First-principles data

r²SCAN+rVV10 gives amorphous zinc indium oxide (Zn0.57In0.43O1.215) (remark: a learned potential made the glass) a phonon entropy Sph (T = 300 K) of 2.81 k_B per atom and a zero-point vibrational energy (ZPVE) of 58.0 meV/atom. DFT-r2SCAN gives amorphous W–Ir–Fe (58 at.% W, 37 at.% Ir and 5 at.% Fe) (remark: a learned potential made the glass; some cells are partly ordered) a phonon entropy Sph (T = 300 K) of 4.64 k_B per atom and a zero-point vibrational energy (ZPVE) of 25.3 meV/atom. r²SCAN+rVV10 predicts that amorphous Ge–Sb–Te (10 at.% Ge, 36 at.% Sb and 54 at.% Te) (remark: a learned potential made the glass) has a phonon entropy Sph (T = 300 K) of 5.97 k_B per atom and a zero-point vibrational energy (ZPVE) of 17.7 meV/atom. r²SCAN+rVV10 gives amorphous Zn0.36Sn0.3Ga0.29In0.05Ox (remark: a learned potential made the glass) a phonon entropy Sph (T = 300 K) of 2.50 k_B per atom and a zero-point vibrational energy (ZPVE) of 65.6 meV/atom. r²SCAN+rVV10 gives amorphous Sb19Ge12Se41Te28 (remark: a learned potential made the glass) a phonon entropy Sph (T = 300 K) of 5.47 k_B per atom and a zero-point vibrational energy (ZPVE) of 22.3 meV/atom. r²SCAN+rVV10 gives amorphous Ge–Sb–Se (25 at.% Ge, 35 at.% Sb and 40 at.% Se) (remark: a learned potential made the glass) a phonon entropy Sph (T = 300 K) of 5.16 k_B per atom and a zero-point vibrational energy (ZPVE) of 23.9 meV/atom. r²SCAN+rVV10 gives amorphous Al0.58Mg0.21Ti0.21Ox (remark: a learned potential made the glass) a phonon entropy Sph (T = 300 K) of 1.77 k_B per atom and a zero-point vibrational energy (ZPVE) of 84.4 meV/atom. r²SCAN+rVV10 gives amorphous Ge–Te–Se (14 at.% Ge, 78 at.% Te and 8 at.% Se) (remark: a learned potential made the glass) a phonon entropy Sph (T = 300 K) of 5.93 k_B per atom and a zero-point vibrational energy (ZPVE) of 18.9 meV/atom. r²SCAN+rVV10 predicts that amorphous Ge–As–Te–S (21 at.% Ge, 49 at.% As, 20 at.% Te and 10 at.% S) (remark: a learned potential made the glass) has a phonon entropy Sph (T = 300 K) of 4.69 k_B per atom and a zero-point vibrational energy (ZPVE) of 28.3 meV/atom. r²SCAN+rVV10 predicts that amorphous Ti0.5Hf0.25La0.25Ox (remark: a learned potential made the glass) has a phonon entropy Sph (T = 300 K) of 2.41 k_B per atom and a zero-point vibrational energy (ZPVE) of 67.9 meV/atom. r²SCAN+rVV10 predicts that amorphous Al-Si-O-N (cation ratio Al:Si = 65:35, N/(N+O) = 0.37) (remark: a learned potential made the glass) has a phonon entropy Sph (T = 300 K) of 1.48 k_B per atom and a zero-point vibrational energy (ZPVE) of 98.3 meV/atom. r²SCAN+rVV10 predicts that amorphous Al72Si18Ca10 oxide (remark: a learned potential made the glass) has a phonon entropy Sph (T = 300 K) of 1.68 k_B per atom and a zero-point vibrational energy (ZPVE) of 91.3 meV/atom. r²SCAN+rVV10 predicts that amorphous Si0.63Sr0.21K0.16Ox (remark: a learned potential made the glass) has a phonon entropy Sph (T = 300 K) of 2.25 k_B per atom and a zero-point vibrational energy (ZPVE) of 87.9 meV/atom. DFT-r2SCAN predicts that amorphous Fe–Co–B (85 at.% Fe, 5 at.% Co and 10 at.% B) (remark: a learned potential made the glass) has a phonon entropy Sph (T = 300 K) of 3.26 k_B per atom and a zero-point vibrational energy (ZPVE) of 43.0 meV/atom. r²SCAN+rVV10 predicts that amorphous Hf-Mg-Zr-O-N (cation ratio Hf:Mg:Zr = 45:39:16, N/(N+O) = 0.07) (remark: a learned potential made the glass) has a phonon entropy Sph (T = 300 K) of 2.29 k_B per atom and a zero-point vibrational energy (ZPVE) of 68.8 meV/atom. r²SCAN+rVV10 gives amorphous La0.74Al0.15Zr0.06Hf0.05Ox (remark: a learned potential made the glass) a phonon entropy Sph (T = 300 K) of 2.92 k_B per atom and a zero-point vibrational energy (ZPVE) of 56.2 meV/atom.